DFT results

formula	space group	theory	orbital moment μL of V for spins parallel to the a axis [μ_B]
VZrRbF7	Cmcm, no. 63	r2SCAN+SOC	-0.031